First-principles data

Task: estimate the r²SCAN+SOC result for SnScSe$_3$ (Cmc2$_1$) (remark: The undoped crystal's own electrons and holes change the coefficient by 10 μV/K or more up to 10²¹ per cm³ at 300 K, up to 10²¹ at 600 K and up to 10²¹ at 900 K, and the second set's often at heavier doping and lower temperature too. Those values, of which some even have their sign reversed, hang on the overlap, and on giving electrons and holes the same relaxation time. r2SCAN can close a real gap. HSE06 gives these bands no gap).
Answer: Seebeck coefficient S$_a$ of the undoped material at 300 K 3 μV K⁻¹, Seebeck coefficient S$_a$ of the undoped material at 600 K 4 μV K⁻¹, Seebeck coefficient S$_a$ of the undoped material at 900 K 3 μV K⁻¹, Seebeck coefficient along b at zero doping and T = 300 K 4 μV K⁻¹, Seebeck coefficient along b at zero doping and T = 600 K 11 μV K⁻¹ and Seebeck coefficient along b at zero doping and T = 900 K 20 μV K⁻¹